First-principles data

formula, symmetry, case, theory, remark, result
"hexagonal ZnO(11-20) on a hexagonal GaN(11-20) substrate, coincidence cell 2", -, -, r²SCAN+rVV10, -, work of separation 3.53 J/m²; shortest distance across 1.93 Å; interface dipole -0.182 eV
HfAu2, "I4/mmm, #139", -, DFT-r2SCAN, -, nearest neighbours (Au–Au) 2.90 Å; nearest neighbours (Hf–Au) 2.90 Å
C20H20N6O8Zn, P-1, -, r²SCAN+rVV10, -, bulk modulus 30 GPa
Hg2SiSe4, "I-42m, #121", -, SG4, -, elastic constant C33 40.54 GPa; elastic constant C44 20.79 GPa; Poisson's ratio (Hill average) 0.300; longitudinal speed of sound in a polycrystal 2.675 km/s; transverse speed of sound in a polycrystal 1.429 km/s; elastic Debye temperature 158.0 K
FrLiHgS2, "I-4m2, #119", +0.75% shear strain between [110] and [001], DFT-PBEsol, doubtful, static permittivity 13.8
HgIn4Te3, Pmn21, -, r²SCAN+rVV10, -, mean Bader basin volume (Hg) 36.5 Å³; mean Bader basin volume (In) 29.0 Å³; mean Bader basin volume (Te) 48.2 Å³
MgCdSSe, R3m, +0.75% uniaxial strain along [0001], MACE-MPA-0 (machine-learned potential), -, volume 26.8 Å³/atom
La3PtAl3Ge2, "P-62m, #189", -, DFT-r2SCAN, -, quadrupole coupling size (Al) 6.68 MHz; highest NQR line (Al) 2.00 MHz; field gradient Vzz (Ge) -15.3 ×10²¹ V/m²; field gradient's asymmetry (Ge) 0.00; quadrupole coupling size (Ge) 72.3 MHz; highest NQR line (Ge) 12.0 MHz
YNbAl4, F-43m, -, DFT-r2SCAN, -, energy of formation -0.43 eV/atom
Na4MnNp3Se8, "R-3m, #166", -, r²SCAN+rVV10, -, field gradient Vzz (Mn) 0.24 ×10²¹ V/m²; field gradient's asymmetry (Mn) 0.06; quadrupole coupling size (Mn) 1.90 MHz; highest NQR line (Mn) 0.569 MHz
LaPt3Al2, "P6/mmm, #191", -, SG4, -, volume 17.8 Å³/atom
ZnPd2In, "Fm-3m, #225", -, rVV10, -, lowest optical phonon at the zone centre (negative if imaginary) 106.6 cm⁻¹
ordered Mg0.5Zn0.5Te, "Pmc2_1, #26", -, r²SCAN+D3(BJ)-ATM, -, volume 30.7 Å³/atom
Ca4AsPO, "I4mm, #107", electrons, r²SCAN+SOC, -, highest power factor over relaxation time (300 K) 2.9 ×10¹⁰ W/(m K² s); highest power factor over relaxation time (600 K) 7.8 ×10¹⁰ W/(m K² s); highest power factor over relaxation time (900 K) 14 ×10¹⁰ W/(m K² s)
CaLaBi6, "P4/mmm, #123", "neutral Bi-site vacancy (next to 8 Bi and 4 La), 32-atom cell", HSE03, -, density of states within about 0.4 eV of the Fermi level 0.521 states/eV per atom
ThCdAsN, "R-3m, #166", -, DFT-r2SCAN, -, energy above hull 22 meV/atom; cohesive energy 4.89 eV/atom; density 8.59 g/cm³; formation energy with spin-orbit coupling -1.224 eV/atom
CaPbSiO5, "C2/c, #15", -, DFT-r2SCAN, -, "electrons per atom (filled shells, Pb 6s) 0.9; band centre from the valence band top (filled shells, Pb 6s) -7.12 eV; electrons per atom (filled shells, Pb 6p) 0.9; band centre from the valence band top (filled shells, Pb 6p) -3.67 eV; electrons per atom (filled shells, Si 3p) 0.9; band centre from the valence band top (filled shells, Si 3p) -3.53 eV"
VTa4TiC6, "P-3m1, #164", -, DFT-PBEsol, -, elastic constant C33 556.2 GPa; elastic constant C44 252.4 GPa; Poisson's ratio (Hill average) 0.221; longitudinal speed of sound in a polycrystal 7.211 km/s; transverse speed of sound in a polycrystal 4.315 km/s; elastic Debye temperature 650.5 K
La2IrPdSi4, Amm2, -, DFT-r2SCAN, -, shear modulus 56.1 GPa; Young's modulus 146 GPa; Poisson ratio 0.30; density 7.30 g/cm³; hydrostatic bulk modulus 120 GPa; universal anisotropy index 0.13
La8CoZn2, "C2/m, #12", -, DFT-r2SCAN, -, nearest neighbours (La–Co) 3.04 Å; nearest neighbours (La–Zn) 3.04 Å
Rb2CrTiS4, "Fddd, #70", -, r²SCAN+rVV10, -, mean Bader charge (Rb) 0.84 e; mean Bader charge (Cr) 1.17 e; mean Bader charge (Ti) 1.73 e; mean Bader charge (S) -1.14 e
CsLiTlBr3, "P2_1/m, #11", -, r²SCAN+rVV10, -, mean Bader charge (Cs) 0.84 e; mean Bader charge (Li) 0.90 e; mean Bader charge (Tl) 0.67 e; mean Bader charge (Br) -0.80 e
DyCo3B2, "P6/mmm, #191", -, DFT-HSE06, -, calculated band gap 0.00 eV
Na2FeF5, "C2/c, #15", -, r²SCAN+U, -, shear modulus 18 GPa; Young's modulus 47 GPa